First-principles data

compound  space group  case  functional  remark  result
tetragonal MgZn4STe4  I-4  -  DFT-HSE06  -  lowest zone-centre optic mode frequency (negative when imaginary) 64.12 cm^-1
rhombohedral BiSbTe3  R3m  -  r²SCAN+rVV10 and r²SCAN  -  electron Fröhlich coupling constant 0.249; electron polaron binding energy 3.8 meV; polaron-renormalized electron effective mass 0.13 m_0; hole–LO-phonon Fröhlich coupling αh 0.262; polaron binding energy Ep (holes) 4.0 meV; effective mass of the hole polaron 0.15 m_0
C13H12BrCl2NO5  P-1  -  r²SCAN+rVV10  -  mean Bader charge on carbon atoms 0.51 e; mean Bader charge on hydrogen atoms 0.08 e; mean Bader charge on oxygen atoms -1.18 e; mean Bader charge on nitrogen atoms -1.32 e; mean Bader charge on bromine atoms 0.01 e; mean Bader charge on chlorine atoms -0.17 e
BiAl(BO3)2  R-3  Be on B's site  the study of a defect (r²SCAN, against HSE06's band edges, with one trapped carrier's self-interaction removed)  -  defect formation energy (DFE) with EF at the center of the band gap, under defect-favoring growth conditions 0.20 eV
VTe2–monolayer phosphorene interface  -  -  r²SCAN+rVV10  -  unrelaxed interfacial cleavage energy 0.313 J/m²; out-of-plane spacing between the 2D layer and the electrode 3.57 angstrom; WF of the contact 4.793 eV; vacuum level with the sheet relative to that without it 0.100 eV
trigonal NaLiMgS2  P3m1  -  DFT-r2SCAN  -  cell volume per atom 19 Å³/atom
tetragonal LaInAl2N4  I-4  -  DFT-PBEsol  -  conduction-band effective mass 0.22 m_0
tetragonal BaCaLa  P4/nmm  -  r²SCAN+SOC  -  near-Fermi-level density of states (DOS, window half-width ≈ 0.4 eV) 1.435 states/eV per atom
tetragonal Ta3Mn3C  P4/mmm  -  PBEsol+DMFT at 600 K with a fixed double counting, paramagnetic  -  DMFT gap in the paramagnetic phase 0.0 eV; ratio of the DMFT effective mass to the band mass 1.43; Sommerfeld coefficient γ per formula unit from DMFT 18.8 mJ/(mol K²); DMFT local moment μ_loc (instantaneous) 1.94 μB; local magnetic moment at long times in dynamical mean-field theory 0.49 μB
BaRhIn4  Cmcm  -  DFT-r2SCAN  -  plasma energy 3.85 eV; square root of the mean-square Fermi velocity 5.60 ×10⁵ m/s; ρλ 19.9 ×10⁻¹⁶ Ω m²; min. plasma freq. 3.08 eV; ħω_p (max) 4.92 eV; resistivity scaling figure of merit ρλ for the best axis 12.2 ×10⁻¹⁶ Ω m²
AlN  -  B_Al–Mg_Al  DFT-HSE06  -  binding energy (EF at the VBM, energy released on pairing) 0.50 eV; binding energy (EF at midgap, energy released on pairing) 0.12 eV; binding energy (EF at the CBM, energy released on pairing) 0.12 eV; binding energy (neutral defects, energy released on pairing) 0.81 eV
monoclinic K3Ce2HgS6  C2/m  -  r²SCAN+rVV10  -  Ce-site μ_spin magnitude (incl. SOC) 0.54 μB
triclinic C26H34N2O4  P-1  -  r²SCAN+rVV10  -  E_f -0.1 eV/atom
Li5ReN4  Pmmn  at 300 K  DFT-r2SCAN  -  wavenumber below which vibrational modes carry 50% of the heat current 63 cm^-1; wavenumber below which vibrational modes carry 90% of the heat current 122 cm^-1
tetragonal Ta3Cr4  I4/mmm  -  DFT-HSE06  -  E_f 0.5 eV/atom
tetragonal Ca2Mn2As2N  I4/mmm  -  DFT-r2SCAN  -  B0 75 GPa
monoclinic Hf2Co4Ga3  C2/m  -  DFT-r2SCAN  -  ρλ product along the least favorable axis 291 ×10⁻¹⁶ Ω m²
tetragonal FePt2Cu  I4/mmm  -  DFT-r2SCAN  -  C11 299 GPa; C12 175 GPa; C13 192 GPa; C33 269 GPa; C44 114 GPa; C66 129 GPa
cubic VFeCoSn  F-43m  -  DFT-r2SCAN  -  plasma energy 2.72 eV; square root of the mean-square Fermi velocity 2.87 ×10⁵ m/s; ρλ 21.3 ×10⁻¹⁶ Ω m²; current spin polarization 71 %
orthorhombic perovskite TbFeO3  -  -  DFT-HSE06  4f levels left out  calculated min. direct gap 3.61 eV
MgTi2O5(110) deposited on ferroelectric orthorhombic ZrO2(100)  -  -  r²SCAN+rVV10  -  work of separation W_sep 1.50 J/m²; shortest nearest-neighbor distance across the interface 1.90 angstrom; interfacial dipole -0.913 eV
tetragonal MgPt2Zn  P4/mmm  -  DFT-r2SCAN  -  Bader volume averaged over Mg sites 5.2 Å3; Bader volume averaged over Pt sites 22.0 Å3; Bader volume averaged over Zn sites 10.0 Å3
InV3O9  C2/c  -  r²SCAN+U  -  magnetic moment 0.0 μB per atom
tetragonal Pd6CuGa  P4/mmm  N_i[0] center, 32 atoms per supercell  DFT-HSE06  doubtful: the cells may differ in a second way, such as a distortion that only some of them made, so their differences needn't come from the stated change  near-Fermi-level density of states (DOS, window half-width ≈ 0.4 eV) 0.559 states/eV per atom
Y5RuIr4  P4/mmm  -  DFT-r2SCAN  -  N(EF) including spin-orbit coupling 0.33 per eV per atom; cohesive energy Ec including the spin-orbit interaction 5.94 eV/atom
monoclinic AgZn2GaSe4  Pm  -  DFT-r2SCAN  -  density of electronic states at εF 0.004 per eV per atom
rhombohedral Ba2Pt6AsP  R-3m  -  DFT-r2SCAN  -  modulus of elasticity in shear 34.0 GPa; Young's modulus 93.5 GPa; Poisson ratio 0.38; D_calc 12.3 g cm⁻³; inverse volume compressibility 125 GPa; universal anisotropy index A^U 0.35
orthorhombic SiSeS  Cmmm  N_Se center, in the growth limit that most favours this defect  r²SCAN+rVV10 with HSE06 band edges  further charges may be stable  defect formation energy of the 0 charge state for EF at the valence band edge 2.50 eV; defect formation energy of the -1 charge state for EF at the valence band edge 3.53 eV
hexagonal LiO  -  under biaxial strain of +1% in the (11-20) plane  DFT-r2SCAN  -  low-frequency dielectric constant 9
tetragonal CrSbO4  I4_1md  -  r²SCAN+U  -  cell volume per atom 11 Å³/atom
cubic MgZrNi2  Fm-3m  -  PET-MAD-S 1.6 (machine-learned potential)  -  cell volume per atom 15 Å³/atom
SiSe2  P21/c  at 300 K  r²SCAN+rVV10  -  lattice heat conductivity 1.2 W/m-K; isotopically pure lattice thermal conductivity 1.2 W/m-K; lattice thermal conductivity at a grain size of 100 nm 0.99 W/m-K; lattice thermal diffusivity (D_lat) 0.89 mm²/s; CV 1.35 MJ/(m³ K); specific-heat-weighted anharmonic phonon linewidth in percent of frequency 1.2